{"formula": "TaRhPb", "sg": "F-43m", "xc": "PET-OMat-S (machine-learned potential)", "longitudinal speed of sound in a polycrystal [km/s]": 4.088, "transverse speed of sound in a polycrystal [km/s]": 1.869, "elastic Debye temperature [K]": 228.4}
{"formula": "LiNbFeSn", "sg": "F-43m", "xc": "PET-OMat-S (machine-learned potential)", "longitudinal speed of sound in a polycrystal [km/s]": 5.473, "transverse speed of sound in a polycrystal [km/s]": 3.019, "elastic Debye temperature [K]": 409.6}
{"formula": "Eu2CdBi2", "sg": "Cmc2_1", "xc": "DFT (r2SCAN)", "longitudinal speed of sound in a polycrystal [km/s]": 2.569, "transverse speed of sound in a polycrystal [km/s]": 1.489, "elastic Debye temperature [K]": 152.6}
{"formula": "NbNi7", "sg": "Fm-3m", "xc": "DFT (r2SCAN)", "remark": "doubtful", "longitudinal speed of sound in a polycrystal [km/s]": 6.005, "transverse speed of sound in a polycrystal [km/s]": 3.056, "elastic Debye temperature [K]": 454.0}